According to r2SCAN, tetragonal BaLaCuO2(BO3) (space group #100) has a net magnetic moment μ of 0.00 Bohr magnetons per atom.
At the r²SCAN+rVV10 level, orthorhombic PuTe3 (space group #63) shows a N_6d(E_F) of Pu in states/(eV·Pu atom) of 0.043, a N_5f(E_F) of Pu in states/(eV·Pu atom) of 0.75, a N_5s(E_F) of Te in states/(eV·Te atom) of 0.019 and a N_5p(E_F) of Te in states/(eV·Te atom) of 0.24.
At the PBEsol+D3(BJ) level, the (110) tetragonal Sn2GeSi surface (space group #122) (4.3 Å slab, dangling bonds saturated with H) shows a surface electron affinity of 3.22 eV.
According to RPA@r²SCAN, orthorhombic Sc3GaO (space group #47) has an E_form of -1.49 eV/atom.